First-principles data

| Compound | Space group | Method | Result |
|---|---|---|---|
| La3Au4Zn4 | Immm | DFT (r2SCAN) | worst-axis resistivity scaling figure of merit ρ0 × λ 21.9 ×10⁻¹⁶ Ω m² |
| V3Ru | Cmcm | DFT (r2SCAN) | worst-axis resistivity scaling figure of merit ρ0 × λ 13.1 ×10⁻¹⁶ Ω m² |
| Ti5Ge2Sb | I4/mcm | DFT (r2SCAN) | worst-axis resistivity scaling figure of merit ρ0 × λ 19.6 ×10⁻¹⁶ Ω m² |
| Zr2VNi4As4 | Pm | DFT (r2SCAN) | worst-axis resistivity scaling figure of merit ρ0 × λ 78.5 ×10⁻¹⁶ Ω m²; spin polarization of the current 40 % |